Simulation summary

LaMg6In4 in P-6m2 / r²SCAN / elastic stiffness constant C11 60.5 GPa / elastic stiffness constant C12 43.4 GPa / elastic stiffness constant C13 31.8 GPa / elastic stiffness constant C33 86.2 GPa / elastic stiffness constant C44 30.3 GPa
RhInF6 in C2/m, atomically thin sheet, 2-layer stack / HSE06+D3 / cleavage energy 0.22 J/m^2
TlCd2MnBr8 in P-1 / r2SCAN+U+rVV10 / ΔE_hull 122 meV/atom / theoretical density 5.07 g/cm^3 / formation energy with SOC -0.880 eV atom⁻¹
Ni20Mn3P6 in Fm-3m / r²SCAN / elastic stiffness constant C11 300 GPa / elastic stiffness constant C12 149 GPa / elastic stiffness constant C44 68.8 GPa
MgNiSi in Pnma / r²SCAN / imaginary dielectric function ε2 (interband only) at 0.5 eV 39 / imaginary dielectric function ε2 (interband only) at 0.75 eV 48 / imaginary dielectric function ε2 (interband only) at 1 eV 47 / imaginary dielectric function ε2 (interband only) at 1.25 eV 31 / imaginary dielectric function ε2 (interband only) at 1.5 eV 25 / imaginary dielectric function ε2 (interband only) at 2 eV 13
Ni4Y2GeSi3 in P-4m2 / r²SCAN (remark: metallic, and in good metals electrons carry most of the heat) / Pugh's ratio B/G 2.06 / longitudinal speed of sound 6.16 km/s / vt 3.35 km/s / average sound velocity 3.73 km/s / characteristic Debye temperature Θ 451 K / minimum lattice thermal conductivity 1.2 W m-1 K-1
AlRhFeTi in F-43m, at a temperature of 300 K / r²SCAN / size of cubic forces relative to harmonic forces in per cent for classical thermal motion 9 / four-phonon scattering as a percentage of all scattering of heat-carrying phonons 4 / percentage of κ_lat carried by phonon coherences 0.00
hexachlorobenzene (C6Cl6), (100) plane strained biaxially by +0.5% / LDA / computed VBM–CBM gap 3.57 eV
UPb2O5 in P21/c, (001) slab / HSE06, as a correction to r2SCAN+rVV10 (remark: a learned potential puts a cut that couldn't be used 0.14 J/m² lower) / E_vac − E_VBM (HSE06) 5.11 eV / surface EA (HSE06) 1.98 eV
AgCu4La in F-43m / r²SCAN / Vzz at the La nucleus 0.00 ×10²¹ V/m² / Vzz at the Cu nucleus -4.06 ×10²¹ V/m² / asymmetry parameter of the electric field gradient at Cu 0.00 / magnitude of e²qQ/h at the Cu site 21.6 MHz / highest-frequency Cu NQR line 10.8 MHz / Vzz at the Ag nucleus 0.00 ×10²¹ V/m²
La0.5Y0.5Al0.5In0.5O3/SrHfO3 heterojunction (substrate: NdScO3(001)) / a dielectric-dependent hybrid+SOC / band offset VBM(La0.5Y0.5Al0.5In0.5O3) − VBM(SrHfO3) 0.352 eV / computed band gap of La0.5Y0.5Al0.5In0.5O3 5.969 eV / computed band gap of SrHfO3 6.321 eV
monoclinic ScNbO4(110)/tetragonal InGaAs2(100) [zincblende (110)], coincidence cell 2 / r2SCAN+rVV10 / ideal work of separation 0.462 J/m^2 / shortest interatomic distance across the interface 2.24 Å / interface dipole barrier -0.465 eV
MgAgBaF7 in P21/c / r²SCAN / ΔE_hull 31 meV/atom / cohesive energy 4.17 eV atom⁻¹ / theoretical density 4.90 g/cm^3
Be2ZnCdTe4 in I-4, Sb(Te) / the study of a defect (r2SCAN+rVV10, along one configuration coordinate) / room-temperature spectral width of the acceptor emission 0.28 eV / defect electron-phonon coupling strength (Huang-Rhys S) 9.1
Fe6PdPt5 in Immm / r²SCAN / elastic stiffness constant C11 271 GPa / elastic stiffness constant C12 168 GPa / elastic stiffness constant C13 186 GPa / elastic stiffness constant C22 304 GPa / elastic stiffness constant C23 170 GPa / elastic stiffness constant C33 273 GPa
calcite-type GaBO3 in R-3c, (10-11) surface, ending in half a plane of BO over O, from the bulk band edges / r²SCAN / surface electron affinity 3.25 eV
C20H18N4O4 in P-1 / r2SCAN+rVV10 / minimum C–H interatomic distance 1.08 Å / minimum C–O interatomic distance 1.21 Å / minimum C–N interatomic distance 1.32 Å
TlBi2 in P6/mmm / PBEsol+SOC / temperature coefficient of resistance (TCR) at 300 K 0.34 % per K / volume resistivity at 77 K 11 μΩ cm / resistivity of a 8 nm nanowire along the most favorable of the three axes at 300 K 47 μΩ cm / current-weighted electron mean free path at 300 K 2.9 nm / Drude lifetime τD at T = 300 K 2.7 fs / κe (Wiedemann–Franz, 300 K) 16 W m-1 K-1
La8Ir4In in C2/m / r²SCAN / elastic stiffness constant C11 53.5 GPa / elastic stiffness constant C12 39.7 GPa / elastic stiffness constant C13 34.1 GPa / elastic stiffness constant C22 81.3 GPa / elastic stiffness constant C23 43.3 GPa / elastic stiffness constant C33 70.0 GPa
NiEr2As2 in P63/mmc, p-type transport / HSE / thermopower at 600 K for a doping level of 1e+18 cm⁻³ -20 μV K⁻¹ / thermopower at 600 K for a doping level of 1e+19 cm⁻³ -20 μV K⁻¹ / thermopower at 600 K for a doping level of 1e+20 cm⁻³ -18 μV K⁻¹ / thermopower at 600 K for a doping level of 1e+21 cm⁻³ -1 μV K⁻¹
Ga7Pd5Ca in Imm2 / r²SCAN / perceptual lightness L* 81 / CIE 1976 a* coordinate 3 / b* 4 / colour coordinate C* (CIELAB) 5
KGeAs in R3m / PBEsol on HSE06 bands+SOC / isotropically averaged electron mobility μe at 300 K 1431 cm²/(V s) / basal-plane electron mobility at 300 K 1737 cm²/(V s) / μe,∥c (300 K) 818.7 cm²/(V s) / Tr(μh)/3 at T = 300 K 116.0 cm²/(V s) / hole mobility perpendicular to the c axis at 300 K 41.97 cm²/(V s) / hole mobility along the c axis at 300 K 264.0 cm²/(V s)
MgNb2B6 in P6/mmm / GGA-PBEsol / min. optical phonon freq. at Γ (imag. as negative) 243.6 1/cm / phonon-induced electrical resistivity parallel to the basal plane at 300 K 9.348 μΩ cm / phonon-induced electrical resistivity in the c direction at 300 K 22.65 μΩ cm / λe-ph 0.281 / electron mean free path λ (300 K) 15.09 nm
SnCdO3 in P21/m, -0.75% [010] uniaxial strain / r2SCAN+D3(BJ) / static relative permittivity 9.2
Na3SrO8 in Fmmm / r²SCAN / Re εr at 633 nm wavelength 0.89 / absorptive part ε2 of the complex permittivity for 633 nm light 0.04
L12 GaFe3, (001) plane strained biaxially by -1% / HSE / magnetic moment per atom 2.11 μ_B/atom
Pt3Rh in Pmmn / HSEsol / electronic density of states near the Fermi level (within about 0.2 eV) 0.815 states/eV per atom
WTa2Ba4O12 in R3m / r2SCAN+SOC / r2SCAN+SOC band gap 3.27 eV
In3N2As in P3m1 / r²SCAN / cell volume per atom 19.3 Å^3/atom
OsPr2NaO6 in P21/c, at a temperature of 600 K / r²SCAN / size of cubic forces relative to harmonic forces in per cent for classical thermal motion 23 / four-phonon scattering as a percentage of all scattering of heat-carrying phonons 11 / percentage of κ_lat carried by phonon coherences 22
K2Li3F5 in Amm2 / r²SCAN / average Bader volume of K 18.4 Å^3 / average Bader volume of Li 3.1 Å^3 / average Bader volume of F 16.6 Å^3
TiNb3TaN5 in P3m1 / GGA-PBEsol / elastic stiffness coefficient c33 811.1 GPa / elastic stiffness coefficient c44 196.4 GPa / polycrystalline Poisson's ratio ν (Hill average) 0.234 / vL (polycrystal) 8.155 km/s / vt (polycrystal) 4.808 km/s / Debye characteristic temperature from elastic data 726.0 K